First-principles data

Formula, Space group, System, Theory, Median free path of the heat carriers [nm], v_median of heat-carrying phonons [km s⁻¹], Median heat-carrier lifetime [ps]
Y3AgO6, P-1, at 300 K, DFT (r2SCAN), 91, 3.4, 23
CeTi2O6, C2/c, at 300 K, DFT (r2SCAN), 14, 2.9, 4.9
orthorhombic Sr3Al2N4, Pnna, T = 300 K, DFT (r2SCAN), 9.9, 3.0, 4.7
trigonal CdAlIO6, P-31c, T = 300 K, DFT (r2SCAN), 35, 3.0, 11